At the r2SCAN meta-GGA level, Hf2S [P-3m1] shows a mean Hf Bader volume of 19.0 Å3 and a mean S Bader volume of 19.9 Å3.
At the r2SCAN meta-GGA level, PdAu14Sn [Amm2] shows a resistivity–mean free path product along the worst axis of 14.7 ×10⁻¹⁶ Ω m².
According to WC, platinum triiodide [P321] has a density of states within about 0.4 eV of the Fermi energy of 0.801 states/eV per atom.
At the r²SCAN+rVV10 level, a film of ZrH2(101) on ZnF2(101) shows a minimum distance across the interface d_min of 2.10 Å and an interface dipole potential of -1.48 eV.
At the r2SCAN meta-GGA level, a (100)-oriented surface of Ca2Mn3O8 [C2/m] shows a surface energy per unit area of 1.1 J/m2.
According to r2SCAN meta-GGA, Ta4RuC2 [Cmcm] has a theoretical bandgap of 0.0 eV.
At the r2SCAN meta-GGA level, CoIrPt2 [R3m] shows a theoretical band-gap energy (incl. SOC) of 0.00 eV.
According to MS-PBEl, B19 MoPt (-2.4% equibiaxial strain in (010)) has a density of states within about 0.2 eV of the Fermi energy of 0.701 states/eV per atom, a ⟨v_F⟩ of 3.678 10⁵ m/s, a strain energy per atom of 37.15 meV per atom and an average in-plane stress (tensile positive) of -16.22 GPa.